compound & space group & system & method & remark & result \\
\hline
Na7O2I3 & I4/mmm, tetragonal & - & DFT (r2SCAN) & - & E_f -1.45 eV atom⁻¹ \\
Ag2ZrF7 & C2/c, monoclinic & - & hybrid DFT (HSE06) & - & theoretical band gap 0.76 eV \\
rhombohedral ScCl3(0001)/trigonal Ge2Sb2Te5(0001) interface & - & - & r²SCAN+rVV10 with HSE06 band edges & - & valence band offset ΔE_v (positive if lower in Ge2Sb2Te5) -4.24 eV; conduction band offset ΔE_c (positive if lower in Ge2Sb2Te5) 0.58 eV \\
CaCuMnTe3 & P21/m, monoclinic & temperature: 300 K & r²SCAN+rVV10 & metallic, and in good metals electrons carry most of the heat; the lattice part leaves out scattering by electrons, so may be too high & lattice heat conductivity 1.0 W/(m·K); lattice thermal conductivity without isotope scattering 1.0 W/(m·K); κ_lat (grain size 100 nm) 0.85 W/(m·K); lattice contribution to the thermal diffusivity 0.66 mm²/s; ρc_v 1.58 MJ/(m³ K); heat-capacity-weighted phonon–phonon linewidth in per cent of frequency 4.5 \\
Zn2GaGeI3 & Pmm2, orthorhombic & (011)-oriented surface & DFT (r2SCAN) & - & γ_surf 0.28 J m-2 \\
BaRhAsF & P4/nmm, tetragonal & - & DFT (r2SCAN) & - & reflection dip wavelength λ_dip 480 nm; reflectance at the dip 27 % \\
Li2AgNbS4 & Pmn21, orthorhombic & - & DFT (r2SCAN) & - & d_NN(Nb–S) 2.28 angstrom; d_NN(Li–S) 2.45 angstrom; d_NN(Ag–S) 2.54 angstrom \\
ordered Cd0.25Zn0.75Te & P-43m, cubic & - & hybrid DFT (HSE06) & - & theoretical minimum vertical gap between the valence and conduction bands 2.04 eV \\